Simulation summary

Sr₂AcCoO₅ (strontium actinium cobalt oxide) [I4/mcm, No. 140]; r2SCAN+U; distance to the convex hull: 35 meV per atom; ρ: 6.81 g/cm^3; E_form (SOC): -2.736 eV atom⁻¹
Cu-Sn-Bi compound CuSnBi [F4̄3m, No. 216]; M06-SX; calculated energy gap: 0.00 eV
Sr₃ZnRhO₆ (strontium zinc rhodium oxide) [R3̄c, No. 167]; r²SCAN; interband imaginary permittivity ε″ at 3 eV: 0.23; interband imaginary permittivity ε″ at 5 eV: 5.7
KSnO₂ (potassium tin oxide) [P1̄, No. 2]; r²SCAN; occupation n_3p per K atom: 6.0; VBM-referenced center of mass of the occupied K 3p partial DOS: -12.82 eV; occupation n_5s per Sn atom: 1.1; VBM-referenced center of mass of the occupied Sn 5s partial DOS: -5.10 eV; occupation n_5p per Sn atom: 1.1; VBM-referenced center of mass of the occupied Sn 5p partial DOS: -2.92 eV
Li₆MoN₄ (lithium molybdenum nitride) [P4₂/nmc, No. 137]; r²SCAN; optical permittivity ε_opt: 4.71; phonon contribution to the static permittivity: 5.10; refractive index (RI): 2.17; linear birefringence: 0.180; electronic zero-frequency reflectivity R(0): 0.136; electronic contribution to the polarizability: 14.2 Å³ per formula unit
HfVO₄ (hafnium vanadium oxide) [C2/m, No. 12], (001) facet, outermost layer O, subsurface O and HfV; r2SCAN+U; energy of occupied surface states above the valence band maximum: 0.73 eV; offset of the empty surface band minimum below the bulk CBM: 0.16 eV; average surface stress (f_xx + f_yy)/2 (positive in tension): 4.4 N/m
LaYW₂N₆ (lanthanum yttrium tungsten nitride) [Amm2, No. 38]; LDA; ΔH_f: -1.25 eV atom⁻¹
WV2S2Se4 [Cm], on the lattice of WMo2S2Se4; r2SCAN+D3(BJ); nearest-neighbor distance averaged over all atoms: 2.432 Å; mean distance between the vanadium site and the 6 closest atoms: 2.445 Å
Sr5SeS4 [C2/m], at 600 K; r2SCAN+rVV10; grain-interior phonon thermal conductivity parallel to a at 100 nm grain size: 2.5 W m⁻¹ K⁻¹; κ_L along b in a single 100 nm grain: 2.9 W m⁻¹ K⁻¹; c-axis κ_ph within one 100 nm crystallite: 2.5 W m⁻¹ K⁻¹
Sc-Cr-Mn compound Sc₃CrMn₈ [P1, No. 1]; r²SCAN; elastic constant C45: -2.3 GPa; elastic constant C46: -1.0 GPa; elastic constant C56: 6.4 GPa
melt-quenched amorphous O₇₁.₄₃Ta₂₈.₅₇, Re_Ta, ⟨…⟩ over sites; HSE (remark: this method failed its lab check; a learned potential made the glass); Hubbard correlation energy U_eff of the center with charge +1: 0.48 eV; Hubbard correlation energy U_eff of the center with charge 0: 0.68 eV; Hubbard correlation energy U_eff of the center with charge -1: 0.75 eV
YSbO₄ [I4₁/a, No. 88]; r²SCAN; distance to the convex hull: 55 meV per atom; atomisation energy per atom: 5.58 eV atom⁻¹; ρ: 6.04 g/cm^3; E_form (SOC): -2.569 eV atom⁻¹
LiCa₄GaAs₄ (lithium calcium gallium arsenide) [P2₁, No. 4]; r²SCAN; V/N: 24.1 Å3/atom
Cs₂KPa₂O₇ (cesium potassium protactinium oxide) [I4/mmm, No. 139]; r²SCAN; spectral reflectance R(λ) at 450 nm: 8 %; spectral reflectance R(λ) at 550 nm: 8 %; spectral reflectance R(λ) at 633 nm: 8 %; spectral reflectance R(λ) at 650 nm: 8 %
La-Al compound La₂Al₃ [Cmce, No. 64]; r²SCAN; electric field gradient V_zz at La: 4.69 ×10²¹ V/m²; EFG asymmetry (La): 0.14; absolute value of the nuclear quadrupole coupling constant of lanthanum: 23.4 MHz; highest-frequency La NQR line: 5.00 MHz
melt-quenched amorphous Te₄₀Si₃₄Ge₂₆; r2SCAN+rVV10 (remark: a learned potential made the glass); harmonic phonon specific heat at 500 K: 0.303 J/(g K); harmonic phonon specific heat at 600 K: 0.306 J/(g K)